Simulation summary

orthorhombic Co1 Mn1 Ni2 (space group Pmmm) | GGA-PBE | unit cell volume 44.95 Å³ | number of atoms in the cell 4
SrMg2V2O8 (space group R3m) | r2SCAN-L | unit cell volume (hexagonal axes) 486.6 Å³ | number of formula units Z 3 | volume per atom 12.48 Å³